Simulation summary

Within r2SCAN meta-GGA, the (210) surface of RbRaYWO6 (space group F-43m, cubic) is found to have a surface energy of 1.2 J/m².